formula, space group, case, method, remark, result
cubic indium nitride, -, -, r2SCAN with spin–orbit coupling, "The undoped crystal's own electrons and holes change the coefficient by 10 μV/K or more up to 10²⁰ per cm³ at 300 K, up to 10²⁰ at 600 K and up to 10²⁰ at 900 K, and the second set's often at heavier doping and lower temperature too. Those values, of which some even have their sign reversed, hang on the gap, and on giving electrons and holes the same relaxation time. r2SCAN can close a real gap. HSE06 gives these bands a gap of 0.48 eV", intrinsic Seebeck coefficient at 300 K -54 μV K⁻¹; intrinsic Seebeck coefficient at 600 K -51 μV K⁻¹; intrinsic Seebeck coefficient at 900 K -45 μV K⁻¹
orthorhombic HfVNi₂Ge₂, "Pmm2, no. 25", 1 + 1 superlattice, RPA@PBEsol, doubtful: it includes the strain energy of another functional's geometry, ΔH_f -0.43 eV atom⁻¹
monoclinic Sn₂Nb₂O₇, "C2/m, no. 12", "(001) surface plane, terminated by half a layer of Sn, with O beneath", DFT-r2SCAN, -, directionally averaged tensile surface stress -0.3 N/m
tetragonal Hf₃Fe₄Al, "P4/mmm, no. 123", -, r2SCAN with spin–orbit coupling, -, MAE per unit volume 3.46 MJ/m³; anisotropy energy E_ani 0.65 meV per magnetic atom
Fe2PtAl, F-43m, -, DFT-r2SCAN, -, reflectance dip wavelength 460 nm; reflectance at the dip minimum 46 %
hexagonal Ba₃InB₉O₁₈, "P6₃/m, no. 176", -, DFT-HSE06, -, calculated VBM–CBM gap 6.79 eV
tetragonal Ni₉RuGa₂, "P4/mmm, no. 123", -, r2SCAN with spin–orbit coupling, -, MAE per unit volume 0.32 MJ/m³; anisotropy energy E_ani 0.045 meV per magnetic atom; magnetic anisotropy field H_K 1.5 T; magnetic hardness parameter √(K/(μ₀M_s²)) 1.20; theoretical maximum energy product 55 kJ/m³; spin magnetisation 0.53 T
PtCu6Ga2, C2/c, -, DFT-r2SCAN, -, product of resistivity and electron mean free path along the least favourable axis 17.4 ×10⁻¹⁶ Ω m²
antiperovskite Ca₃BiN, "Pm3̄m, no. 221", bismuth-on-nitrogen antisite (Bi_N), r2SCAN with HSE06 band edges, -, (+/0) CTL above the VBM 0.04 eV; donor ionization energy (+/0) 1.01 eV
m-hafnium oxide, -, defect pair of lithium at an interstitial site and a carbon atom occupying an oxygen lattice site (Liᵢ–C_O), DFT-HSE06, at or just beyond a band edge in HSE06, (−/3−) CTL above the VBM 5.86 eV; (−/3−) CTL below the CBM -0.17 eV
a-Ge₀.₃₈Te₀.₃S₀.₃₂, -, -, DFT-r2SCAN, a learned potential made the glass, ε(0) 15.551
rhombohedral MgCr₃(SO₄)₆, "R3, no. 146", -, r2SCAN+U, -, elastic modulus c11 107 GPa; elastic modulus c12 16.0 GPa; elastic modulus c13 39.7 GPa; elastic modulus c33 97.1 GPa; elastic modulus c44 51.2 GPa; elastic modulus c14 -6.8 GPa
orthorhombic Mn₂TiS₄, "Imma, no. 74", -, DFT-r2SCAN, -, √⟨u_a²⟩ of Mn at 298 K 0.104 Å; rms vibrational amplitude of Mn in the b direction at 298 K 0.105 Å; Mn c-axis RMS displacement at 298 K 0.115 Å; √⟨u_a²⟩ of Ti at 298 K 0.115 Å; rms vibrational amplitude of Ti in the b direction at 298 K 0.117 Å; Ti c-axis RMS displacement at 298 K 0.105 Å
monoclinic CaLaY₂Se₄, "P2/m, no. 10", -, r2SCAN+rVV10, -, elastic modulus c11 129 GPa; elastic modulus c12 38.1 GPa; elastic modulus c13 58.6 GPa; elastic modulus c22 129 GPa; elastic modulus c23 58.0 GPa; elastic modulus c33 109 GPa
rhombohedral Ba₂PtGa, "R3m, no. 160", -, r2SCAN+rVV10, -, ΔH_f -0.68 eV atom⁻¹
Cd4Hg2S3TeSe2, Cm, -3.6% biaxial strain in the (001) plane, DFT-r2SCAN, without LO-TO splitting, maximum zone-center phonon frequency (no LO-TO splitting) 298 cm^-1
monoclinic Ti₈NbMo₂, "C2/m, no. 12", -, DFT-r2SCAN, -, elastic modulus c44 38.1 GPa; elastic modulus c55 27.9 GPa; elastic modulus c66 28.5 GPa; elastic modulus c15 -3.9 GPa; elastic modulus c25 -4.8 GPa; elastic modulus c35 2.8 GPa
hexagonal Zr₁₀Bi₃Sb₃, "P6̄2m, no. 189", -, DFT-r2SCAN, -, ε_1 at 633 nm -1.3; imaginary part of the relative permittivity at 633 nm 18
Al4SnO7, Pmn21, interstitial Cl, "r2SCAN, against HSE06's band edges", -, "donor level below the CBM 2.34 eV; acceptor energy level E_A measured from the top of the valence band 2.33 eV; deepest defect energy level (above the VBM or below the CBM, whichever is closer) 2.33 eV"
orthorhombic BaCa₂(CO₃)₂F₂, "Cmcm, no. 63", oxygen-on-fluorine antisite (O_F), r2SCAN with HSE06 band edges, -, "PL FWHM (300 K, electron capture, initial charge 0) 0.76 eV"
tetragonal InBN₂, "P4̄m2, no. 115", -, DFT-PBEsol, -, lowest Γ-point phonon frequency excluding acoustic modes (imaginary reported as negative) 242.6 cm^-1
orthorhombic Cs₂SrCdSb₂, "Pmc2₁, no. 26", -, r2SCAN+rVV10, -, bulk modulus B 22.9 GPa
monoclinic C₇H₅ONS, "P2₁, no. 4", -, r2SCAN+rVV10, -, valence-band separation E_v1 − E_v2 0.00 eV
Im-3m Cs(110) on R-3m KLaO2(10-14), -, -, r2SCAN+rVV10, this method failed a lab check: work of separation, interface separation energy 0.159 J/m^2